According to r²SCAN, Cr3Cu2MnS8 [Pmna, #53] has a states at the Fermi level of 0.33 per eV per atom.

At the r²SCAN+U level, CdCrO3 [P-1, #2] shows a hole mass (at 17° from a) of 1.1 m_e, a hole mass (at 14° from b) of 2.2 m_e and a hole mass (at 8° from the normal to the ab plane) of 6.5 m_e.

At the r²SCAN+SOC level, conduction electrons in chromium diphosphide [C2/m, #12] (remark: The undoped crystal's own electrons and holes change the coefficient by 10 μV/K or more up to 10²¹ per cm³ at 300 K, up to 10²¹ at 600 K and up to 10²¹ at 900 K, and the second set's often at heavier doping and lower temperature too. Those values, of which some even have their sign reversed, hang on the overlap, and on giving electrons and holes the same relaxation time. r2SCAN can close a real gap. HSE06 gives these bands no gap) shows a Seebeck coefficient at 300 K (doping 1e+18 per cm³) of 11 μV/K, a Seebeck coefficient at 300 K (doping 1e+19 per cm³) of 11 μV/K, a Seebeck coefficient at 300 K (doping 1e+20 per cm³) of 11 μV/K and a Seebeck coefficient at 300 K (doping 1e+21 per cm³) of 12 μV/K.

According to r²SCAN+rVV10 with HSE06 band edges, the NbS2–1L-PtS2 interface (remark: this method failed a lab check: a barrier's change between two contacts, against spectra) has an electron barrier of 1.749 eV and a hole barrier of 0.901 eV.

According to r²SCAN+rVV10, stannous chlorofluoride [Pnma, #62] has a field gradient Vzz (Sn) of -19.3 ×10²¹ V/m², a field gradient's asymmetry (Sn) of 0.26, a field gradient Vzz (Cl) of 9.64 ×10²¹ V/m², a field gradient's asymmetry (Cl) of 0.02, a quadrupole coupling size (Cl) of 19.1 MHz and a highest NQR line (Cl) of 9.53 MHz.

At the r²SCAN level, Au2EuGe2 [Fmmm, #69] shows a magnetic moment of 1.4 μB/atom.

According to r²SCAN+rVV10, Ba2CaIn2As4 [C2/m] has an electron effective mass of 0.28 m_e.

At the r²SCAN level, Sr2Rh4Sn3As [P-4m2] shows an interband ε2 (3 eV) of 7.8 and an interband ε2 (5 eV) of 6.2.

According to r²SCAN, Cu2Ge [P4/nmm] has a colour CIELAB (L*) of 81, a colour CIELAB (a*) of 8, a colour CIELAB (b*) of 6 and a colour CIELAB (C*) of 10.

At the r²SCAN shifted to the HSE06 gap level, FO4Rb3S [I4/mcm, #140] shows a refractive index at long wavelengths of 1.53, an electronic permittivity of 2.35, a refractive index at 589 nm of 1.54, a birefringence at long wavelengths of 0.003, a birefringence at 589 nm of 0.004 and a Abbe number of 86.

According to HSE06, CuSiSr2 [R3m, #160] has a lowest optical phonon at the zone centre (negative if imaginary) of 77.89 cm⁻¹.

According to HSE06, NiAl4Si [P4/mmm] (on the lattice of PtAl4Si) has a theoretical band gap of 0.0 eV.

According to r²SCAN, C14H18Br2At2N2 [P-1, #2] (remark: doubtful) has a lattice constant a of 7.714 Å, a lattice constant b of 8.409 Å and a mean distance from the At site to its first shell of neighbours of 2.989 Å.

At the r²SCAN level, MnPt2Zn8 [Immm] shows a bulk modulus of 118 GPa.

According to r²SCAN+rVV10, Cs4CuP2 [R-3m, #166] has a nearest neighbours (Cu–P) of 2.15 Å, a nearest neighbours (Cs–P) of 3.54 Å and a nearest neighbours (Cs–Cu) of 3.63 Å.

At the r²SCAN level, P2Ru3V [Pmc21, #26] shows a magnetic moment of 0.0 μB/atom.

According to r²SCAN+D3, wurtzite ZnO [P63mc] (remark: of the electrons alone, at long wavelengths) has a refractive index of 2.09 and a birefringence of 0.0143. When it is measured, the refractive index is 2.008 (wurtzite, one of two listed values) and the size of the birefringence is 0.016 (zincite, at 589 nm, natural crystal, 99.63% ZnO).

At the r²SCAN level, As3In [R-3m, #166] shows a mean Bader basin volume (In) of 21.2 Å³ and a mean Bader basin volume (As) of 24.2 Å³.

At the r²SCAN level, Cs2PoBrCl5 [I4mm] (+3% biaxial strain in the (100) plane) shows a volume of 36 Å³/atom.

At the PBEsol level, C3Cr2U2 [C2/m, #12] shows a shear modulus of 160 GPa and a Young's modulus of 394 GPa.

At the r²SCAN+SOC level, conduction electrons in zirconium(IV) molybdate [C2/c, #15] shows a Seebeck coefficient at 600 K (doping 1e+18 per cm³) of -699 μV/K, a Seebeck coefficient at 600 K (doping 1e+19 per cm³) of -501 μV/K, a Seebeck coefficient at 600 K (doping 1e+20 per cm³) of -307 μV/K and a Seebeck coefficient at 600 K (doping 1e+21 per cm³) of -138 μV/K.

According to r²SCAN, Au2CaSn [Fm-3m, #225] has an elastic constant (C11) of 83.8 GPa, an elastic constant (C12) of 67.8 GPa and an elastic constant (C44) of 23.0 GPa.

At the r²SCAN level, Y2ScRhGa3Sn2 [Amm2] shows a mean Bader basin volume (Y) of 16.4 Å³, a mean Bader basin volume (Sc) of 12.5 Å³, a mean Bader basin volume (Rh) of 22.6 Å³, a mean Bader basin volume (Ga) of 19.0 Å³ and a mean Bader basin volume (Sn) of 31.9 Å³.

At the r²SCAN level, SrAgAu2Ga [I-4m2] shows a field gradient Vzz (Sr) of 4.14 ×10²¹ V/m², a field gradient's asymmetry (Sr) of 0.00, a quadrupole coupling size (Sr) of 30.5 MHz, a highest NQR line (Sr) of 5.09 MHz, a field gradient Vzz (Ag) of 1.21 ×10²¹ V/m² and a field gradient's asymmetry (Ag) of 0.00.